First-principles data

Compound  Symmetry  System  Method  Remark  Result
Cu2CdSiSe4  Pmn21  electrons  r2SCAN with spin–orbit coupling  The undoped crystal's own electrons and holes change the coefficient by 10 μV/K or more up to 10¹⁸ per cm³ at 900 K, and the second set's often at heavier doping and lower temperature too. Those values hang on the gap, and on giving electrons and holes the same relaxation time. r2SCAN usually makes a gap too narrow. HSE06 gives these bands a gap of 1.53 eV  Seebeck coefficient at 300 K (doping 1e+18 per cm³) -228 μV/K; Seebeck coefficient at 300 K (doping 1e+19 per cm³) -81 μV/K; Seebeck coefficient at 300 K (doping 1e+20 per cm³) -24 μV/K
rock-salt CaSe  Fm-3m  holes  HSE06 with spin–orbit coupling  -  Seebeck coefficient at 300 K (doping 1e+18 per cm³) 481 μV/K; Seebeck coefficient at 300 K (doping 1e+19 per cm³) 286 μV/K; Seebeck coefficient at 300 K (doping 1e+20 per cm³) 114 μV/K; Seebeck coefficient at 300 K (doping 1e+21 per cm³) 31 μV/K
ordered Sn0.25Ge0.75Te  Pmn21  holes  HSE06 with spin–orbit coupling  -  Seebeck coefficient at 300 K (doping 1e+18 per cm³) 434 μV/K; Seebeck coefficient at 300 K (doping 1e+19 per cm³) 249 μV/K; Seebeck coefficient at 300 K (doping 1e+20 per cm³) 111 μV/K; Seebeck coefficient at 300 K (doping 1e+21 per cm³) 45 μV/K
BaYS2F  P4/mmm  mobile electrons  HSE06 with spin–orbit coupling  -  Seebeck coefficient at 300 K (doping 1e+18 per cm³) -402 μV/K; Seebeck coefficient at 300 K (doping 1e+19 per cm³) -212 μV/K; Seebeck coefficient at 300 K (doping 1e+20 per cm³) -68 μV/K